DFT results

Compound  Symmetry  Method  Result
BaCu2SnSe4  Ama2  r2SCAN  conventional cell volume 854.4 Å³; number of atoms in the cell 32; volume per atom 26.70 Å³
Ni2SeS  P-4m2  r2SCAN  conventional cell volume 68.00 Å³; number of formula units Z 1
PbTaSbO6  F-43m  LDA+U  conventional cell volume (Z = 4) 482.0 Å³
SrHfO3  Cmcm  PET-MAD-S 1.6+D3(BJ) (machine-learned potential)  conventional cell volume 542.1 Å³; number of formula units Z 8
Ti3GaB2  R3m  r2SCAN  conventional cell volume (hexagonal axes, Z = 3) 231.5 Å³
Zr3Co  Cmcm  SevenNet-l3i5 (machine-learned potential)  conventional cell volume 319.1 Å³; number of formula units Z 4
HfTi2NbN4  Pmm2  PBEsol  conventional cell volume 81.98 Å³; number of atoms in the cell 8
rutile-type ZrO2  P4_2/mnm  PET-MAD-S 1.6 (machine-learned potential)  conventional cell volume 77.16 Å³; number of atoms in the cell 6
SrLaIr  Cmcm  PBEsol  conventional cell volume (Z = 4) 380.6 Å³
orthorhombic Sb2Se3  -  vdW-DF-cx  conventional cell volume (20 atoms) 533.8 Å³
InSb3SeSTe4  Pm  rev-vdW-DF2  conventional cell volume 302.0 Å³; number of formula units Z 1
Ni2SnSb  P-6m2  r2SCAN  conventional cell volume 67.98 Å³; number of formula units Z 1; volume per atom 16.99 Å³
WIn2SbO8  Cmmm  PET-MAD-S 1.6 (machine-learned potential)  conventional cell volume (24 atoms) 295.4 Å³; volume per atom 12.31 Å³
Bi2MgGeO6  R3  r2SCAN  conventional cell volume (hexagonal axes) 362.4 Å³; number of formula units Z 3; volume per atom 12.08 Å³
BaLaAu3  Cmcm  r2SCAN  conventional cell volume (Z = 4) 566.8 Å³
Ag2Pb2Ni3O6  P-31m  PBE+U  conventional cell volume (13 atoms) 201.5 Å³
CaSn5Cl12  C2/m  r2SCAN+rVV10  conventional cell volume 1043 Å³; number of atoms in the cell 36
Mn4CoPd15  P4/mmm  PBEsol  conventional cell volume 284.6 Å³; number of atoms in the cell 20
Ni5GeO4(BO3)2  Pnma  r2SCAN+U  conventional cell volume 666.0 Å³; number of formula units Z 4
BiPbAsI2  P-6m2  rVV10  conventional cell volume 226.2 Å³; number of atoms in the cell 5
SnSiO4  I-4m2  HSE06  conventional cell volume 132.1 Å³; number of atoms in the cell 12
Sc3Y2AlN6  C2/m  PBEsol  conventional cell volume (24 atoms) 283.5 Å³
C9H8BrNS  P-1  rVV10  conventional cell volume (Z = 2) 453.7 Å³
AlB2-type CrB2  -  LAK  conventional cell volume (Z = 1) 24.09 Å³; volume per atom 8.030 Å³
Co3MnSe4  I-42m  r2SCAN+rVV10  conventional cell volume (16 atoms) 346.6 Å³
Mg3BN3  P63/mmc  r2SCAN  conventional cell volume (14 atoms) 172.6 Å³
ordered Mg0.25Cd0.75Se  P3m1  MACE-MPA-0 (machine-learned potential)  conventional cell volume 236.0 Å³; number of atoms in the cell 8
ScAlN2  R-3m  PBEsol  conventional cell volume (hexagonal axes) 116.7 Å³; number of atoms in the cell 12; volume per atom 9.722 Å³
Na2CdSiSeS3  Cmm2  PBEsol  conventional cell volume 674.2 Å³; number of formula units Z 4
CdSnO3  R32  PBEsol  conventional cell volume (hexagonal axes) 386.3 Å³; number of formula units Z 6
HgAlSBr  P3m1  optB88-vdW  conventional cell volume (Z = 1) 111.3 Å³
MoAsTe2  P-3m1  rev-vdW-DF2  conventional cell volume 203.1 Å³; number of atoms in the cell 8